compound & symmetry & theory & remark & mean S–neighbor distance (2 nearest neighbors) [Å] \\
\hline
Au4K4Se3S & Pm & r²SCAN & doubtful: two programs disagree under PBEsol & 2.329 \\